Calculated properties

MgSn2O5 (magnesium tin oxide) in Cmcm, No. 63, Cl replacing O (Cl_O), 8f position, fractional coordinates 0, 0.05, 0.12, synthesis conditions most favouring the defect / r2SCAN with HSE06 band edges (remark: further charges may be stable) / formation energy with the Fermi level at midgap 0.40 eV
SrCuInS3 in P21/m, V on Cu's site, in the growth that favours it most / r2SCAN with HSE06 band edges / formation energy with the Fermi level at midgap 1.71 eV
rutile hafnium(IV) oxide, C replacing O (C_O), optimal growth conditions for forming the defect / r2SCAN with HSE06 band edges (remark: further charges may be stable) / formation energy with the Fermi level at midgap 4.57 eV
greenockite (cadmium monosulfide), missing Cd atom (V_Cd), optimal growth conditions for forming the defect / r2SCAN+rVV10 with HSE06 band edges / formation energy with the Fermi level at midgap 2.27 eV
PtSiSb in Pbca, No. 61, As replacing Sb (As_Sb), optimal growth conditions for forming the defect / r2SCAN with HSE06 band edges / formation energy with the Fermi level at midgap 0.22 eV
4H-SiC in P63mc, Fe on Si's site, site 2b at 1/3 2/3 0.25, in the growth that favours it most / r2SCAN with HSE06 band edges / formation energy with the Fermi level at midgap 3.16 eV
CsTaB2O6 in Pmn21, No. 31, Si replacing B (Si_B), optimal growth conditions for forming the defect / r2SCAN with HSE06 band edges / formation energy with the Fermi level at midgap 1.53 eV
MgCd3S4 (magnesium cadmium sulfide) in P-43m, No. 215, In replacing Cd (In_Cd), optimal growth conditions for forming the defect / r2SCAN+rVV10 with HSE06 band edges / formation energy with the Fermi level at midgap -0.48 eV